Within r2SCAN+U shifted to the HSE06 gap, tetragonal Mn2ZnF6 in P4_2/mnm, tetragonal is found to have an onset of direct absorption at 1 per μm of 5.42 eV, a computed onset above band gap of 0.85 eV, an onset of direct absorption at 10 per μm of 7.04 eV, a direct absorption at 589 nm of 0.00 per μm and an efficiency of an ideal solar cell 0.5 μm thick by direct absorption of 0.0 %.
Within r2SCAN+U shifted to the HSE06 gap, monoclinic VLi3Cl6 in C2, monoclinic is found to have an onset of direct absorption at 1 per μm of 3.08 eV, a computed onset above band gap of 0.16 eV, an onset of direct absorption at 10 per μm of 5.60 eV, a direct absorption at 589 nm of 0.00 per μm and an efficiency of an ideal solar cell 0.5 μm thick by direct absorption of 1.7 %.
monoclinic Ca3SiO4Cl2 in P2_1/c, monoclinic was studied in r2SCAN shifted to the HSE06 gap, where its onset of direct absorption at 1 per μm equals 6.57 eV, its computed onset above band gap equals 0.28 eV, its onset of direct absorption at 10 per μm equals 7.20 eV, its direct absorption at 589 nm equals 0.00 per μm and its efficiency of an ideal solar cell 0.5 μm thick by direct absorption equals 0.0 %.
Within r2SCAN+rVV10 shifted to the HSE06 gap, orthorhombic C8H7N3S2 in P2_12_12_1, orthorhombic is found to have an onset of direct absorption at 1 per μm of 2.91 eV, a computed onset above band gap of 0.04 eV, an onset of direct absorption at 10 per μm of 2.99 eV, a direct absorption at 589 nm of 0.00 per μm and an efficiency of an ideal solar cell 0.5 μm thick by direct absorption of 5.7 %.
monoclinic Mg3Ca2H10 in C2/m, monoclinic was studied in r2SCAN shifted to the HSE06 gap, where its onset of direct absorption at 1 per μm equals 3.98 eV, its computed onset above band gap equals 0.48 eV, its onset of direct absorption at 10 per μm equals 4.54 eV, its direct absorption at 589 nm equals 0.00 per μm and its efficiency of an ideal solar cell 0.5 μm thick by direct absorption equals 0.1 %.
monoclinic C9H3Cl3N4O5 in P2_1, monoclinic was studied in r2SCAN+rVV10 shifted to the HSE06 gap, where its onset of direct absorption at 1 per μm equals 3.76 eV, its computed onset above band gap equals 0.07 eV, its onset of direct absorption at 10 per μm equals 3.94 eV, its direct absorption at 589 nm equals 0.00 per μm and its efficiency of an ideal solar cell 0.5 μm thick by direct absorption equals 0.4 %.
Within r2SCAN+rVV10 shifted to the HSE06 gap, rhombohedral NpIn2RbBr6 in R3, rhombohedral is found to have an onset of direct absorption at 1 per μm of 4.53 eV, a computed onset above band gap of 0.99 eV, an onset of direct absorption at 10 per μm of 4.79 eV, a direct absorption at 589 nm of 0.00 per μm and an efficiency of an ideal solar cell 0.5 μm thick by direct absorption of 0.2 %.
double perovskite NbLaCa2O6 was studied in r2SCAN shifted to the HSE06 gap, where its onset of direct absorption at 1 per μm equals 5.16 eV, its computed onset above band gap equals 0.32 eV, its onset of direct absorption at 10 per μm equals 5.41 eV, its direct absorption at 589 nm equals 0.00 per μm and its efficiency of an ideal solar cell 0.5 μm thick by direct absorption equals 0.0 %.
Within r2SCAN shifted to the HSE06 gap, hexagonal Ga2Rb3F9 in P6_3/mmc, hexagonal is found to have an onset of direct absorption at 1 per μm of 8.39 eV, a computed onset above band gap of 0.07 eV, an onset of direct absorption at 10 per μm of 9.19 eV, a direct absorption at 589 nm of 0.00 per μm and an efficiency of an ideal solar cell 0.5 μm thick by direct absorption of 0.0 %.
Within r2SCAN shifted to the HSE06 gap, Na2CaNpF8 in I-4m2 is found to have an onset of direct absorption at 1 per μm of 6.98 eV, a computed onset above band gap of 2.86 eV, an onset of direct absorption at 10 per μm of 7.18 eV, a direct absorption at 589 nm of 0.00 per μm and an efficiency of an ideal solar cell 0.5 μm thick by direct absorption of 0.0 %.
Within r2SCAN shifted to the HSE06 gap, trigonal NbHfInO6 in P-31c, trigonal is found to have an onset of direct absorption at 1 per μm of 4.78 eV, a computed onset above band gap of 0.53 eV, an onset of direct absorption at 10 per μm of 5.11 eV, a direct absorption at 589 nm of 0.00 per μm and an efficiency of an ideal solar cell 0.5 μm thick by direct absorption of 0.0 %.
Within r2SCAN+rVV10 shifted to the HSE06 gap, orthorhombic Na2RbBS3 in Pmmn, orthorhombic is found to have an onset of direct absorption at 1 per μm of 4.34 eV, a computed onset above band gap of 0.83 eV, an onset of direct absorption at 10 per μm of 4.58 eV, a direct absorption at 589 nm of 0.00 per μm and an efficiency of an ideal solar cell 0.5 μm thick by direct absorption of 0.1 %.